DFT results

Q: What does DFT-PBE give for rhombohedral K3SiF7 in R-3, rhombohedral?
A: The total magnetic moment is 0.00 μB/formula unit.

Q: What does DFT (r2SCAN) give for monoclinic TaVMoSi6 in P2, monoclinic?
A: The total magnetic moment is 0.00 μB/formula unit.

Task: estimate the DFT (r2SCAN) result for monoclinic HfO2 in P21/c.
Answer: total magnetic moment 0.00 μB/formula unit

Task: estimate the rev-vdW-DF2 result for trigonal zirconium silicon telluride (ZrSiTe) in P-3m1, trigonal.
Answer: total magnetic moment 0.00 μB/formula unit

Task: estimate the DFT (r2SCAN) result for hexagonal Ca5GaSn3 in P6_3/mcm, hexagonal.
Answer: total magnetic moment 0.00 μB/formula unit

Q: What does DFT (r2SCAN) give for cubic FeRu2Bi in Fm-3m, cubic?
A: The total magnetic moment is 4.81 μB/formula unit.

Q: What does DFT (r2SCAN) give for LaY3Sc in C2/c?
A: The total magnetic moment is 0.00 μB/formula unit.

Q: What does SCAN give for tetragonal MgMnNi2N in P4/mmm, tetragonal (remark: another spin order may be lower)?
A: The total magnetic moment is 3.61 μB/formula unit.

Q: What does DFT (r2SCAN) give for tetragonal Co2RuGa4 in I4/mmm, tetragonal?
A: The total magnetic moment is 0.60 μB/formula unit.

Task: estimate the r²SCAN+rVV10 result for hexagonal K2BaCu3As3 in P-62m, hexagonal.
Answer: total magnetic moment 0.00 μB/formula unit

Q: What does DFT (r2SCAN) give for TbZnGe in P63/mmc (remark: 4f moments left out)?
A: The total magnetic moment is 0.00 μB/formula unit.

Task: estimate the r²SCAN+rVV10 result for Na2Al2O(BO3)2 in Cm.
Answer: total magnetic moment 0.00 μB/formula unit